## CoO (P42/mnm)
r2SCAN+U results
spin polarisation of a current along its best direction: 0.00 %
largest altermagnetic splitting: 0.00 eV
mean altermagnetic splitting: 0.000 eV
lead of the best altermagnetic order over the best other: -17.3 meV per magnetic atom